Computed values

At the HSE06 level, Ca<sub>2</sub>I<sub>6</sub>InRb in P2<sub>1</sub>/m shows a calculated lowest direct bandgap of 3.99 eV.
According to r²SCAN+rVV10, C<sub>5</sub>H<sub>4</sub> in C2/m has a crystal density of 2.05 g/cm^3, an E<sub>compound</sub> − E<sub>competing</sub> phases of 69 meV/atom and an E<sub>coh</sub> of 5.39 eV/atom.
According to HSE06, betaII-lithium zinc silicate has a calculated lowest direct bandgap of 5.91 eV.
At the VASP (PBE+U) level, Al<sub>30</sub>Ga<sub>6</sub>N<sub>36</sub>:(Ca–O) shows an energy of the defect level above the VB edge of 0.6395 eV, a common logarithm of the hole capture coefficient C<sub>h</sub> of -7.86 cm³/s and a radiative C<sub>n</sub> of 1.19 10⁻¹³ cm³/s.